Simulation summary

formula; symmetry; case; method; width of the acceptor-related luminescence band at room temperature [eV]
AgAlSe4Sn; #82; Be incorporated on the Al sublattice (BeAl); the study of a defect (r2SCAN, along one configuration coordinate); 0.15